Simulation summary

[Boltzmann equation in r2SCAN+U] BaF7MoZn [P21/c] (remark: without scattering by spins): r2SCAN+U anisotropy ratio (max/min) of the lattice thermal conductivity at 300 K = 1.2, lattice thermal conductivity κ_l along the lowest-conductivity direction, calculated with r²SCAN+U at 300 K = 1.31 W/mK, κ_l,avg (300 K, phonon BTE, r2SCAN+U) = 1.42 W/mK